rev-vdW-DF2 run on orthorhombic PtPbSe (space group Pca2₁) finished: unit cell volume = 277.4 Å³, number of formula units Z = 4